Computed values

At the DFT-r2SCAN level, MgZn2MoN4 (space group No. 121) shows a clamped-ion dielectric permittivity ε(∞) of 6.45, an ionic dielectric constant of 6.50, an index of refraction (n) of 2.54, a birefringence of 0.199, a below-bandgap Fresnel reflectance of 0.189 and an electronic polarisability of 15.1 Å³ per formula unit.
According to r2SCAN+U and HSE06, KMnCl3·2H2O (space group No. 2) has a clamped-ion dielectric permittivity ε(∞) of 2.53, an ionic dielectric constant of 3.72, an index of refraction (n) of 1.59, a birefringence of 0.081, a below-bandgap Fresnel reflectance of 0.052 and an electronic polarisability of 14.2 Å³ per formula unit.
At the DFT-HSE06 level, Ho2O2S (space group No. 164) shows a clamped-ion dielectric permittivity ε(∞) of 4.58, an index of refraction (n) of 2.14, a birefringence of 0.011, a below-bandgap Fresnel reflectance of 0.132 and an electronic polarisability of 10.4 Å³ per formula unit.
At the DFT-r2SCAN level, YAgSiS4 (space group No. 11) (remark: has imaginary modes) shows a clamped-ion dielectric permittivity ε(∞) of 5.50, an index of refraction (n) of 2.34, a birefringence of 0.157, a below-bandgap Fresnel reflectance of 0.162, an electronic polarisability of 22.7 Å³ per formula unit and a highest polar LO phonon frequency of 604 cm⁻¹.